Crystal & Symmetry & Theory & Volume of the unit cell (34 atoms) [Å³] \\
\hline
U$_4$Re$_7$Si$_6$ & Im-3m, #229 & r²SCAN & 556.2 \\